Computed values

Task: estimate the r²SCAN+U result for WO(PO4) (C2/c).
Answer: elastic constant (C44) 37.5 GPa, elastic constant (C55) 154 GPa, elastic constant (C66) 42.4 GPa, elastic constant (C15) 75.7 GPa, elastic constant (C25) -2.9 GPa and elastic constant (C35) -62.0 GPa

Task: estimate the r²SCAN+rVV10 result for triclinic Ga2ZnTe2Se2 (P1).
Answer: elastic constant (C44) 36.0 GPa, elastic constant (C55) 35.5 GPa, elastic constant (C66) 33.7 GPa, elastic constant (C14) 0.3 GPa, elastic constant (C15) -1.0 GPa and elastic constant (C16) -0.4 GPa

Task: estimate the r²SCAN+rVV10 result for orthorhombic Ca4SbNTe (Cmcm).
Answer: elastic constant (C11) 107 GPa, elastic constant (C12) 24.0 GPa, elastic constant (C13) 24.9 GPa, elastic constant (C22) 108 GPa, elastic constant (C23) 25.0 GPa and elastic constant (C33) 106 GPa

Q: What does r2SCAN give for triclinic V-Pd compound V2Pd13 (P-1)?
A: The elastic constant (C24) is 6.3 GPa, the elastic constant (C25) is 11.3 GPa, the elastic constant (C26) is -26.5 GPa, the elastic constant (C34) is 5.1 GPa, the elastic constant (C35) is -32.1 GPa and the elastic constant (C36) is 8.3 GPa.